We ran r2SCAN on Cr2 Si2 Tb1 [I4/mmm] and found that its average volume of terbium atoms by Bader partitioning is 16.8 Å3, its average volume of chromium atoms by Bader partitioning is 13.4 Å3 and its average volume of silicon atoms by Bader partitioning is 20.7 Å3. When Cl6 Fe2 Na1 Rb1 [C2/c] is calculated with r2SCAN+U+rVV10, the average volume of rubidium atoms by Bader partitioning is 27.0 Å3, the average volume of sodium atoms by Bader partitioning is 9.2 Å3, the average volume of iron atoms by Bader partitioning is 13.7 Å3 and the average volume of chlorine atoms by Bader partitioning is 33.9 Å3. We ran r2SCAN on Ga2 La2 Si1 [C2/m] and found that its average volume of lanthanum atoms by Bader partitioning is 24.8 Å3, its average volume of gallium atoms by Bader partitioning is 25.2 Å3 and its average volume of silicon atoms by Bader partitioning is 24.5 Å3. We ran r2SCAN+rVV10 on Al1 La3 Se7 Zn1 [P6_3] and found that its average volume of lanthanum atoms by Bader partitioning is 21.7 Å3, its average volume of zinc atoms by Bader partitioning is 14.6 Å3, its average volume of aluminum atoms by Bader partitioning is 5.8 Å3 and its average volume of selenium atoms by Bader partitioning is 32.2 Å3. We ran r2SCAN on Fe5 Ir3 [Cmmm] and found that its average volume of iron atoms by Bader partitioning is 10.2 Å3 and its average volume of iridium atoms by Bader partitioning is 18.2 Å3. We ran r2SCAN on Th2 Tl1 [I4/mcm] and found that its average volume of thorium atoms by Bader partitioning is 31.8 Å3 and its average volume of thallium atoms by Bader partitioning is 30.1 Å3. We ran r2SCAN+rVV10 on La1 Mg1 Sb3 [Pbcm] and found that its average volume of lanthanum atoms by Bader partitioning is 23.5 Å3, its average volume of magnesium atoms by Bader partitioning is 6.7 Å3 and its average volume of antimony atoms by Bader partitioning is 36.2 Å3. We ran r2SCAN+rVV10 on Al2SbSe4 [P4/nnc] and found that its average volume of aluminum atoms by Bader partitioning is 6.1 Å3, its average volume of antimony atoms by Bader partitioning is 28.0 Å3 and its average volume of selenium atoms by Bader partitioning is 35.5 Å3. We ran r2SCAN on Ge1 Sn2 Y1 [P4/mmm] and found that its average volume of yttrium atoms by Bader partitioning is 16.4 Å3, its average volume of tin atoms by Bader partitioning is 26.9 Å3 and its average volume of germanium atoms by Bader partitioning is 25.3 Å3. We ran r2SCAN on Hf1 Pt7 [I4/mmm] and found that its average volume of hafnium atoms by Bader partitioning is 11.0 Å3 and its average volume of platinum atoms by Bader partitioning is 16.4 Å3. We ran r2SCAN on YGa [Pm-3m] and found that its average volume of yttrium atoms by Bader partitioning is 17.3 Å3 and its average volume of gallium atoms by Bader partitioning is 28.1 Å3. When Zr6AgIn [Pm-3] is calculated with r2SCAN, the average volume of zirconium atoms by Bader partitioning is 19.7 Å3, the average volume of silver atoms by Bader partitioning is 27.4 Å3 and the average volume of indium atoms by Bader partitioning is 28.7 Å3. We ran r2SCAN on Hf1 Pd2 Zr1 [P4/mmm] and found that its average volume of hafnium atoms by Bader partitioning is 14.6 Å3, its average volume of zirconium atoms by Bader partitioning is 14.3 Å3 and its average volume of palladium atoms by Bader partitioning is 22.3 Å3. We ran r2SCAN on Ir1 Ni9 Ta2 [P-1] and found that its average volume of tantalum atoms by Bader partitioning is 12.4 Å3, its average volume of nickel atoms by Bader partitioning is 11.3 Å3 and its average volume of iridium atoms by Bader partitioning is 16.7 Å3. We ran r2SCAN on O12 Sc2 Se3 [P2_1/c] and found that its average volume of scandium atoms by Bader partitioning is 8.5 Å3, its average volume of selenium atoms by Bader partitioning is 8.1 Å3 and its average volume of oxygen atoms by Bader partitioning is 17.3 Å3. When C3H14FGe2InN2O7 [P-1] is calculated with r2SCAN+rVV10, the average volume of nitrogen atoms by Bader partitioning is 13.4 Å3, the average volume of hydrogen atoms by Bader partitioning is 4.2 Å3, the average volume of indium atoms by Bader partitioning is 11.9 Å3, the average volume of germanium atoms by Bader partitioning is 8.0 Å3, the average volume of carbon atoms by Bader partitioning is 8.0 Å3 and the average volume of oxygen atoms by Bader partitioning is 17.2 Å3. When RhRuTaO6 [P42nm] is calculated with r2SCAN, the average volume of rhodium atoms by Bader partitioning is 11.5 Å3, the average volume of ruthenium atoms by Bader partitioning is 10.8 Å3, the average volume of tantalum atoms by Bader partitioning is 9.1 Å3 and the average volume of oxygen atoms by Bader partitioning is 11.2 Å3. We ran r2SCAN on Hf1 Mg3 Pd4 [I4/mmm] and found that its average volume of magnesium atoms by Bader partitioning is 5.6 Å3, its average volume of hafnium atoms by Bader partitioning is 13.6 Å3 and its average volume of palladium atoms by Bader partitioning is 25.3 Å3. When Co1 Cs1 Gd1 O3 [Cmcm] is calculated with r2SCAN+U, the average volume of cesium atoms by Bader partitioning is 34.7 Å3, the average volume of gadolinium atoms by Bader partitioning is 15.0 Å3, the average volume of cobalt atoms by Bader partitioning is 11.2 Å3 and the average volume of oxygen atoms by Bader partitioning is 16.9 Å3. We ran r2SCAN on Al3 Mg1 Sc4 [P4/mmm] and found that its average volume of scandium atoms by Bader partitioning is 13.5 Å3, its average volume of magnesium atoms by Bader partitioning is 8.7 Å3 and its average volume of aluminum atoms by Bader partitioning is 32.3 Å3. When Ir1 K4 Rh3 S8 [R-3m] is calculated with r2SCAN, the average volume of potassium atoms by Bader partitioning is 19.6 Å3, the average volume of rhodium atoms by Bader partitioning is 15.1 Å3, the average volume of iridium atoms by Bader partitioning is 16.9 Å3 and the average volume of sulfur atoms by Bader partitioning is 22.4 Å3. We ran r2SCAN+U on Br9 Cs3 Li2 Np1 [P-3m1] and found that its average volume of cesium atoms by Bader partitioning is 40.7 Å3, its average volume of lithium atoms by Bader partitioning is 4.1 Å3, its average volume of neptunium atoms by Bader partitioning is 19.3 Å3 and its average volume of bromine atoms by Bader partitioning is 41.7 Å3. We ran r2SCAN on P1 Sc1 V1 [Pnma] and found that its average volume of scandium atoms by Bader partitioning is 10.7 Å3, its average volume of vanadium atoms by Bader partitioning is 13.2 Å3 and its average volume of phosphorus atoms by Bader partitioning is 21.6 Å3. When C4H6N8S2 [P2_1/c] is calculated with r2SCAN+rVV10, the average volume of carbon atoms by Bader partitioning is 8.3 Å3, the average volume of hydrogen atoms by Bader partitioning is 6.0 Å3, the average volume of nitrogen atoms by Bader partitioning is 12.4 Å3 and the average volume of sulfur atoms by Bader partitioning is 24.3 Å3. When C30H26Co3O16 [P-1] is calculated with r2SCAN+rVV10, the average volume of cobalt atoms by Bader partitioning is 9.2 Å3, the average volume of hydrogen atoms by Bader partitioning is 4.7 Å3, the average volume of carbon atoms by Bader partitioning is 10.0 Å3 and the average volume of oxygen atoms by Bader partitioning is 15.1 Å3. When Ba2 Sr5 [C2/m] is calculated with r2SCAN, the average volume of barium atoms by Bader partitioning is 52.9 Å3 and the average volume of strontium atoms by Bader partitioning is 60.5 Å3. We ran r2SCAN on SrRhInSn [R3m] and found that its average volume of strontium atoms by Bader partitioning is 21.3 Å3, its average volume of rhodium atoms by Bader partitioning is 26.5 Å3, its average volume of indium atoms by Bader partitioning is 26.0 Å3 and its average volume of tin atoms by Bader partitioning is 31.6 Å3. We ran r2SCAN on SrYS2 [P4/mmm] and found that its average volume of strontium atoms by Bader partitioning is 17.1 Å3, its average volume of yttrium atoms by Bader partitioning is 16.9 Å3 and its average volume of sulfur atoms by Bader partitioning is 30.6 Å3. When C3 Mg1 Zr4 [R-3m] is calculated with r2SCAN, the average volume of magnesium atoms by Bader partitioning is 16.8 Å3, the average volume of zirconium atoms by Bader partitioning is 15.1 Å3 and the average volume of carbon atoms by Bader partitioning is 14.8 Å3. We ran r2SCAN on K1 Na1 O7 S2 [P-1] and found that its average volume of potassium atoms by Bader partitioning is 19.8 Å3, its average volume of sodium atoms by Bader partitioning is 8.5 Å3, its average volume of sulfur atoms by Bader partitioning is 3.8 Å3 and its average volume of oxygen atoms by Bader partitioning is 16.7 Å3. We ran r2SCAN+rVV10 on C18H10Cl6N4 [C2/c] and found that its average volume of carbon atoms by Bader partitioning is 9.5 Å3, its average volume of hydrogen atoms by Bader partitioning is 6.0 Å3, its average volume of nitrogen atoms by Bader partitioning is 15.0 Å3 and its average volume of chlorine atoms by Bader partitioning is 29.6 Å3. We ran r2SCAN on Co1 Mg1 Si2 [Cmcm] and found that its average volume of magnesium atoms by Bader partitioning is 5.5 Å3, its average volume of cobalt atoms by Bader partitioning is 15.6 Å3 and its average volume of silicon atoms by Bader partitioning is 16.6 Å3.